DFT results

FrAgF5 in C2/m, ε_biax = -1% in the (010) plane by DFT (r2SCAN) -> density of states within about 0.2 eV of the Fermi level 0.074 states/eV per atom, energy relative to the unstrained cell 0.505 meV/atom, mean in-plane stress, positive in tension -0.452 GPa
HfTa2O7 in Pa-3 by DFT (PBEsol) -> elastic constant C44 24.85 GPa, Poisson's ratio (Hill average) 0.278, longitudinal speed of sound in a polycrystal 4.126 km/s, transverse speed of sound in a polycrystal 2.288 km/s, elastic Debye temperature 281.8 K
α-aluminum(III) oxide, oxygen–gallium complex (O_{i}–Ga_{Al}) by hybrid DFT (HSE06) -> metastable transition level above valence band (0/-1) 4.54 eV, metastable transition level below conduction band (0/-1) 3.57 eV, metastable transition level above valence band (-1/-2) 3.80 eV, metastable transition level below conduction band (-1/-2) 4.31 eV, metastable transition level above valence band (-2/-3) 8.07 eV, metastable transition level below conduction band (-2/-3) 0.03 eV
CdZn2STe2 in C222 by HSE12 -> calculated band gap 0.9 eV
PtZnSi in P4/nmm by TASK -> density of states within about 0.2 eV of the Fermi level 0.312 states/eV per atom
BiScRuO6 in P-31c by DFT (r2SCAN) -> states at the Fermi level per eV per atom of its element (Bi 6s) 0.096, states at the Fermi level per eV per atom of its element (Bi 6p) 0.007, states at the Fermi level per eV per atom of its element (Sc 3d) 0.017, states at the Fermi level per eV per atom of its element (Ru 4d) 0.27, states at the Fermi level per eV per atom of its element (O 2p) 0.11
Fe6C3N2 in R-3m, in the unit cell of Al6C3N2 by MACE-MPA-0 (machine-learned potential) -> elastic constant C44 29.66 GPa, Poisson's ratio (Hill average) 0.426, longitudinal speed of sound in a polycrystal 4.636 km/s, transverse speed of sound in a polycrystal 1.666 km/s, elastic Debye temperature 249.3 K
Sn2Se3S in Pm, evaluated at temperature T = 300 K by r2SCAN+rVV10 -> frequency below which heat is carried (50%) 48 cm-1, frequency below which heat is carried (90%) 102 cm-1